Calculated properties

hexagonal SnY<sub>2</sub>C (P6<sub>3</sub>/mmc), under uniaxial strain of -3.6% in the [11-20] direction, other dimensions fixed / DFT-PBEsol / electronic density of states near the Fermi level (within about 0.2 eV) 0.402 states/eV per atom / strain energy 15.07 meV atom⁻¹ / σ (uniaxial, tension positive) -6.199 GPa
monoclinic TaCaBa<sub>2</sub>O<sub>6</sub> (C2/m) / DFT-r2SCAN / electronic density of states near the Fermi level (within about 0.2 eV) 0.939 states/eV per atom
cubic PtMoHf<sub>2</sub> (Fm-3m) / rMS-RPBEl / electronic density of states near the Fermi level (within about 0.2 eV) 0.336 states/eV per atom / ⟨v<sub>F</sub>⟩ 4.262 10⁵ m/s
trigonal ZrNb<sub>2</sub>SeTe<sub>5</sub> (P3m1), +2.4% (0001) biaxial strain / MGGAC / electronic density of states near the Fermi level (within about 0.2 eV) 0.650 states/eV per atom
Mo3Pt3Co2 (Pmm2) / DFT-PBEsol / electronic density of states near the Fermi level (within about 0.2 eV) 0.984 states/eV per atom / spin polarization near the Fermi level -20.64 % / largest single-site spin moment (m<sub>max</sub>) 1.400 μ_B
cubic Pd<sub>4</sub>AuSc (F-43m) / rev-vdW-DF2+U+SOC / electronic density of states near the Fermi level (within about 0.2 eV) 0.606 states/eV per atom
orthorhombic NbO<sub>2</sub> (Fmm2) / DFT (LDA) / electronic density of states near the Fermi level (within about 0.2 eV) 0.507 states/eV per atom / ⟨v<sub>F</sub>⟩ 2.727 10⁵ m/s
orthorhombic HgPb<sub>2</sub>Se<sub>3</sub> (Immm) / DFT-r2SCAN / electronic density of states near the Fermi level (within about 0.2 eV) 0.083 states/eV per atom
tetragonal RhRuCaAs<sub>2</sub> (100) surface (I-4m2), 6.1 Å thick layer / DFT (LDA) / electronic density of states near the Fermi level (within about 0.2 eV) 0.442 states/eV per atom
Pd2AgCu2In (P-6m2), at 4 GPa / DFT (LDA) / electronic density of states near the Fermi level (within about 0.2 eV) 0.347 states/eV per atom
cubic SnTi<sub>3</sub>C (Pm-3m) / DFT (LDA) / electronic density of states near the Fermi level (within about 0.2 eV) 1.057 states/eV per atom
tetragonal Ga<sub>2</sub>ZnHf (P4/mmm) / DFT-r2SCAN / electronic density of states near the Fermi level (within about 0.2 eV) 0.246 states/eV per atom / ⟨v<sub>F</sub>⟩ 9.296 10⁵ m/s
CoPt2PdSi4 (Pm) / BLYP / electronic density of states near the Fermi level (within about 0.2 eV) 0.277 states/eV per atom
monoclinic Pt<sub>5</sub>Pd (C2/m) / DFT-r2SCAN / electronic density of states near the Fermi level (within about 0.2 eV) 1.749 states/eV per atom
trigonal AlGa<sub>3</sub>N<sub>3</sub>Sb (P3m1) / DFT (LDA) / electronic density of states near the Fermi level (within about 0.2 eV) 0.153 states/eV per atom
trigonal HfTa<sub>2</sub>SiC<sub>4</sub> (P3m1), at the lattice parameters of Ta<sub>2</sub>TiSiC<sub>4</sub> / r2SCAN+rVV10 / electronic density of states near the Fermi level (within about 0.2 eV) 0.410 states/eV per atom
tetragonal Pt<sub>5</sub>Fe<sub>4</sub>V (110) surface (P4/mmm), 7.6 Å thick layer / optB88-vdW (remark: doubtful) / electronic density of states near the Fermi level (within about 0.2 eV) 1.173 states/eV per atom / spin polarization near the Fermi level -41.00 % / largest single-site spin moment (m<sub>max</sub>) 3.208 μ_B
tetragonal Ru<sub>5</sub>NbC<sub>4</sub> (P4/mmm) / DFT-HSE06 (remark: doubtful) / electronic density of states near the Fermi level (within about 0.2 eV) 0.511 states/eV per atom
hexagonal Sc<sub>4</sub>C<sub>2</sub>SbAs (P-6m2), +0.5% (11-20) biaxial strain / DFT-r2SCAN / electronic density of states near the Fermi level (within about 0.2 eV) 0.271 states/eV per atom / strain energy 0.316 meV atom⁻¹ / average in-plane stress (tensile positive) 0.783 GPa
ZrTaRu2 (P4/mmm) / DFT-HSE06 / electronic density of states near the Fermi level (within about 0.2 eV) 0.602 states/eV per atom / ⟨v<sub>F</sub>⟩ 4.792 10⁵ m/s
hexagonal NiRu<sub>3</sub>Mo<sub>2</sub> (P-6m2) / HSEsol / electronic density of states near the Fermi level (within about 0.2 eV) 0.577 states/eV per atom / spin polarization near the Fermi level 0.66 % / largest single-site spin moment (m<sub>max</sub>) 0.937 μ_B
hexagonal Zn<sub>4</sub>NiY (P-6m2) / OFR2 / electronic density of states near the Fermi level (within about 0.2 eV) 0.550 states/eV per atom
cubic Co<sub>7</sub>Ti (Fm-3m), at the lattice parameters of TiRh<sub>7</sub> / BLYP (remark: doubtful) / electronic density of states near the Fermi level (within about 0.2 eV) 1.353 states/eV per atom / spin polarization near the Fermi level -80.80 % / largest single-site spin moment (m<sub>max</sub>) 1.967 μ_B
cubic InCu<sub>2</sub>Sc (Fm-3m), at the lattice parameters of GdCu<sub>2</sub>In / r2SCAN+SOC / electronic density of states near the Fermi level (within about 0.2 eV) 0.380 states/eV per atom
tetragonal SnCuAu<sub>2</sub> (P4/mmm) / DFT-HSE06 / electronic density of states near the Fermi level (within about 0.2 eV) 0.261 states/eV per atom / ⟨v<sub>F</sub>⟩ 12.22 10⁵ m/s
hexagonal Pd<sub>2</sub>Te (P6<sub>3</sub>/mmc) / r2SCAN+SOC / electronic density of states near the Fermi level (within about 0.2 eV) 0.587 states/eV per atom
tetragonal AgPd<sub>2</sub>Sr<sub>2</sub> (P4/mbm) / DFT-HSE06 (remark: doubtful) / electronic density of states near the Fermi level (within about 0.2 eV) 0.417 states/eV per atom
monoclinic VNb<sub>6</sub> (C2/m) / DFT-r2SCAN / electronic density of states near the Fermi level (within about 0.2 eV) 1.503 states/eV per atom
CrFe3Te4 (P-43m), -3% biaxial strain in the (001) plane, other dimensions held / DFT (LDA) / electronic density of states near the Fermi level (within about 0.2 eV) 1.456 states/eV per atom / spin polarization near the Fermi level -30.03 % / largest single-site spin moment (m<sub>max</sub>) 2.048 μ_B
tetragonal Zn<sub>2</sub>Cu<sub>2</sub>CaB (P4/mmm), at the lattice parameters of CaRu<sub>2</sub>Zn<sub>2</sub>B / DFT-HSE06 / electronic density of states near the Fermi level (within about 0.2 eV) 0.232 states/eV per atom
InAlTe3 (Pm-3m) / DFT-HSE06 (remark: doubtful) / electronic density of states near the Fermi level (within about 0.2 eV) 0.413 states/eV per atom
monoclinic IrSr<sub>2</sub> (C2/m) / HSE12s+SOC / electronic density of states near the Fermi level (within about 0.2 eV) 0.520 states/eV per atom / energy relative to the Fm-3m phase -85.30 meV atom⁻¹